DFT-r2SCAN predicts that LaYbO3 in Pnma has a single-crystal elastic constant C11 of 258 GPa, a single-crystal elastic constant C12 of 104 GPa, a single-crystal elastic constant C13 of 118 GPa, a single-crystal elastic constant C22 of 205 GPa, a single-crystal elastic constant C23 of 104 GPa and a single-crystal elastic constant C33 of 257 GPa.

DFT-r2SCAN gives Ca2AlGeP in P21/m a single-crystal elastic constant C44 of 32.2 GPa, a single-crystal elastic constant C55 of 35.3 GPa, a single-crystal elastic constant C66 of 33.0 GPa, a single-crystal elastic constant C15 of 5.8 GPa, a single-crystal elastic constant C25 of -0.3 GPa and a single-crystal elastic constant C35 of -8.5 GPa.

r2SCAN+rVV10 predicts that C14H22Cu3O16S2 in P-1 has a single-crystal elastic constant C11 of 27.8 GPa, a single-crystal elastic constant C12 of 11.0 GPa, a single-crystal elastic constant C13 of 14.1 GPa, a single-crystal elastic constant C22 of 30.7 GPa, a single-crystal elastic constant C23 of 22.9 GPa and a single-crystal elastic constant C33 of 33.5 GPa.

DFT-r2SCAN gives CuInZrSe3 in P21/m a single-crystal elastic constant C46 of 3.8 GPa.

DFT-r2SCAN gives Sc2HfIr3Ge3 in Amm2 a single-crystal elastic constant C44 of 103 GPa, a single-crystal elastic constant C55 of 86.0 GPa and a single-crystal elastic constant C66 of 93.8 GPa.

DFT-r2SCAN predicts that Ca3Cu2Ga9 in Immm has a single-crystal elastic constant C11 of 140 GPa, a single-crystal elastic constant C12 of 52.3 GPa, a single-crystal elastic constant C13 of 29.3 GPa and a single-crystal elastic constant C33 of 133 GPa.

DFT-r2SCAN gives Ir2Cu3Zn4 in C2/m a single-crystal elastic constant C46 of -11.3 GPa.

DFT-r2SCAN gives NbPt4Zn3 in P4/mmm a single-crystal elastic constant C11 of 355 GPa, a single-crystal elastic constant C12 of 108 GPa, a single-crystal elastic constant C13 of 168 GPa, a single-crystal elastic constant C33 of 261 GPa, a single-crystal elastic constant C44 of 98.4 GPa and a single-crystal elastic constant C66 of 63.0 GPa.